Task: estimate the r2SCAN result for TiNi4Al3 (P4/mmm).
Answer: plasma frequency 4.92 eV, rms Fermi velocity 4.62 ×10⁵ m/s, resistivity times mean free path 9.60 ×10⁻¹⁶ Ω m², lowest plasma frequency 4.70 eV, highest plasma frequency 5.02 eV and resistivity times mean free path along best axis 9.48 ×10⁻¹⁶ Ω m²

Task: estimate the r2SCAN result for LaRh5Ge2 (Immm).
Answer: plasma frequency 3.76 eV, rms Fermi velocity 3.96 ×10⁵ m/s, resistivity times mean free path 14.7 ×10⁻¹⁶ Ω m², lowest plasma frequency 3.48 eV, highest plasma frequency 4.18 eV and resistivity times mean free path along best axis 12.7 ×10⁻¹⁶ Ω m²

Q: What does r2SCAN give for PdCuZn2 (Pmmn)?
A: The plasma frequency is 7.99 eV, the rms Fermi velocity is 10.5 ×10⁵ m/s, the resistivity times mean free path is 8.46 ×10⁻¹⁶ Ω m², the lowest plasma frequency is 6.70 eV, the highest plasma frequency is 8.92 eV and the resistivity times mean free path along best axis is 7.03 ×10⁻¹⁶ Ω m².

Task: estimate the r2SCAN result for C14 NdRe2.
Answer: plasma frequency 3.55 eV, rms Fermi velocity 3.50 ×10⁵ m/s, resistivity times mean free path 16.1 ×10⁻¹⁶ Ω m², lowest plasma frequency 3.48 eV, highest plasma frequency 3.58 eV and resistivity times mean free path along best axis 15.9 ×10⁻¹⁶ Ω m²

Task: estimate the r2SCAN+rVV10 result for Y4SnAsSe2 (P2/m).
Answer: plasma frequency 3.64 eV, rms Fermi velocity 7.27 ×10⁵ m/s, resistivity times mean free path 27.1 ×10⁻¹⁶ Ω m², lowest plasma frequency 3.61 eV, highest plasma frequency 3.70 eV and resistivity times mean free path along best axis 26.6 ×10⁻¹⁶ Ω m²

Task: estimate the r2SCAN result for Ti2NiPt2CuAl2 (P-4m2).
Answer: plasma frequency 2.64 eV, rms Fermi velocity 2.63 ×10⁵ m/s, resistivity times mean free path 19.6 ×10⁻¹⁶ Ω m², lowest plasma frequency 1.83 eV, highest plasma frequency 2.97 eV and resistivity times mean free path along best axis 16.0 ×10⁻¹⁶ Ω m²

Task: estimate the r2SCAN result for Ti4RuBi2 (I4/mcm).
Answer: plasma frequency 1.45 eV, rms Fermi velocity 1.89 ×10⁵ m/s, resistivity times mean free path 46.5 ×10⁻¹⁶ Ω m², lowest plasma frequency 0.94 eV, highest plasma frequency 2.13 eV and resistivity times mean free path along best axis 21.6 ×10⁻¹⁶ Ω m²

Q: What does r2SCAN give for ThPtSi (I41md)?
A: The plasma frequency is 3.04 eV, the rms Fermi velocity is 3.21 ×10⁵ m/s, the resistivity times mean free path is 18.6 ×10⁻¹⁶ Ω m², the lowest plasma frequency is 2.19 eV, the highest plasma frequency is 3.38 eV and the resistivity times mean free path along best axis is 15.6 ×10⁻¹⁶ Ω m².